Compound & Symmetry & Functional & Result \\
\hline
Sc$_{4}$C & Cmce & PBEsol & unit cell volume (20 atoms) 396.5 Å³ \\
ZnFe3(P2O7)2 & P21/c & r2SCAN+U & unit cell volume 476.1 Å³; number of formula units Z 2 \\
K2Cd2STeSe & Cm, no. 8 & PBEsol & volume of the unit cell (14 atoms) 431.5 Å³ \\
LaHgSi & I4$_{1}$md & r2SCAN+SOC & cell volume (12 atoms) 296.0 Å³ \\
TaMoCAs & P3m1 & PBEsol & unit cell volume 53.31 Å³; number of atoms in the cell 4 \\
Li$_{2}$ScTiS$_{4}$ & P2/m & r2SCAN & volume of the conventional unit cell (Z = 1) 137.1 Å³; volume per atom 17.14 Å³ \\
Lu2Ir5B4 & Fmmm & PET-OMat-S (machine-learned potential) & cell volume V 600.9 Å³; number of atoms in the cell 44; volume per atom 13.66 Å³ \\
KVOBr$_{3}$Cl & P1 & r2SCAN+rVV10 & conventional cell volume (7 atoms) 175.0 Å³ \\
CuPt-ordered GaInAs2 & R3m & MACE-MPA-0 (machine-learned potential) & unit cell volume (hexagonal axes) 321.9 Å³; number of atoms in the cell 12; volume per atom 26.83 Å³ \\
CsSnClI$_{2}$ & P4/mmm & PBEsol & volume of the conventional unit cell 210.1 Å³; number of atoms in the cell 5 \\
PrCoInSn$_{3}$ & Cmmm & PBE & volume of the unit cell 588.2 Å³; number of atoms in the cell 24; volume per atom 24.51 Å³ \\
Cs$_{3}$RbPt$_{2}$Bi$_{4}$ & Amm2 & HSE06 & unit cell volume 829.0 Å³; number of formula units Z 2; volume per atom 41.45 Å³ \\
GeSnSi$_{4}$N$_{8}$ & P1 & GFN1-xTB (tight binding) & volume of the conventional unit cell 155.6 Å³; number of formula units Z 1 \\
Ti2CoCu2 & I4/mmm & r2SCAN & unit cell volume 130.6 Å³; number of formula units Z 2 \\
HfTaNbAu & F-43m & SevenNet-l3i5 (machine-learned potential) & cell volume V 303.9 Å³; number of atoms in the cell 16 \\
ordered Cd$_{0.25}$Mg$_{0.75}$O & R-3m & r2SCAN & unit cell volume (hexagonal axes, 24 atoms) 245.1 Å³ \\
Pt$_{7}$NiGe$_{4}$Si$_{4}$ & Pm & SevenNet-l3i5 (machine-learned potential) & volume of the unit cell (Z = 1) 252.5 Å³ \\
Ge$_{5}$C & P3m1 & PBEsol & unit cell volume 114.6 Å³; number of atoms in the cell 6 \\
CsMgZn$_{3}$As$_{3}$ & Pmm2 & PET-MAD-S 1.6 (machine-learned potential) & volume of the unit cell (8 atoms) 191.9 Å³ \\
Sr2MgMoO6 & I4/m & PBEsol & cell volume V (20 atoms) 243.3 Å³ \\
Nd3Ir & Pnma & r2SCAN & unit-cell volume 478.2 Å³; number of formula units Z 4; volume per atom 29.89 Å³ \\
BaGaGe & P-6m2 & r2SCAN & unit cell volume (3 atoms) 83.10 Å³; volume per atom 27.70 Å³ \\
Sr$_{3}$In$_{3}$Al$_{2}$ & Cmcm & r2SCAN & cell volume 943.4 Å³; number of formula units Z 4 \\
SZO & Imma & MACE-MPA-0+D3(BJ) (machine-learned potential) & unit cell volume (20 atoms) 283.3 Å³; volume per atom 14.17 Å³ \\